{"formula": "InAl3N4", "sg": "P3m1, #156", "case": "+2.4% biaxial strain in (0001), no Poisson relaxation", "xc": "HSEsol", "calculated band gap [eV]": 2.54}
{"formula": "Mn2VBr6", "sg": "C2/m, #12", "xc": "HSE06 hybrid DFT", "calculated band gap [eV]": 3.55}
{"formula": "Ti2TlC MAX phase", "xc": "r2SCAN meta-GGA", "calculated band gap [eV]": 0.00}
{"formula": "Y6CoGa2", "sg": "P-62m, #189", "xc": "r2SCAN meta-GGA", "calculated band gap [eV]": 0.00}
{"formula": "MgI2", "sg": "P3m1, #156", "xc": "evGW0@r²SCAN", "calculated band gap [eV]": 5.58}
{"formula": "Li2PdI6", "sg": "P-31m, #162", "xc": "r²SCAN+rVV10", "calculated band gap [eV]": 0.75}
{"formula": "Sr2CaIrS6", "sg": "P21/c, #14", "xc": "HSE06 hybrid DFT", "calculated band gap [eV]": 0.00}
{"formula": "CdGaF5·7H2O", "sg": "P-1, #2", "xc": "r²SCAN+rVV10", "calculated band gap [eV]": 5.20}
{"formula": "Cs2Li3I5", "sg": "C2/m, #12", "case": "(010) face, 4.7 Å thick film", "xc": "HSE03+SOC", "calculated band gap [eV]": 4.59}
{"formula": "VTlF2", "case": "(11-20) film, about 10 Å thick (on the ordered crystal's own axes)", "xc": "HSE06 hybrid DFT", "calculated band gap [eV]": 0.00}
{"formula": "CsAlTe2", "sg": "C2/c", "xc": "HSE06 hybrid DFT", "calculated band gap [eV]": 2.78}
{"formula": "CsRbSnCl4", "sg": "I4mm, #107", "xc": "HSE06 hybrid DFT", "calculated band gap [eV]": 2.07}
{"formula": "TlTmGeCl6", "sg": "P312, #149", "xc": "HSE06 hybrid DFT", "remark": "4f levels left out", "calculated band gap [eV]": 4.58}
{"formula": "PtAg5", "sg": "Cmmm", "xc": "DFT (PBEsol)", "calculated band gap [eV]": 0.00}
{"formula": "Y1.5Sc0.5O3", "sg": "Ia-3, #206", "case": "random mixed crystal", "xc": "HSE06 hybrid DFT", "calculated band gap [eV]": 5.69}
{"formula": "Al4Nb3C6", "sg": "R-3m", "xc": "WC", "calculated band gap [eV]": 0.00}